Simulation summary

Task: estimate the vdW-DF3-opt2 result for Na4Li2GeSbS2 in P42/mcm.
Answer: cell volume (40 atoms) 833.6 Å³ and volume per atom 20.84 Å³

Task: estimate the DFT-r2SCAN result for NaSmS2 in R-3m.
Answer: cell volume (hexagonal axes) 284.6 Å³ and number of formula units Z 3